First-principles data

La4LiGaO8 (C2/m); SevenNet-0+D3(BJ) (machine-learned potential); unit-cell volume (28 atoms): 373.9 Å³
Ag3AsS4 (Pmn21); r²SCAN; conventional cell volume (Z = 2): 361.3 Å³
K2V4O9 (I-4); r2SCAN+U; cell volume (30 atoms): 521.1 Å³
Hf2W3Al (R-3m); r²SCAN; cell volume (hexagonal axes, 18 atoms): 320.6 Å³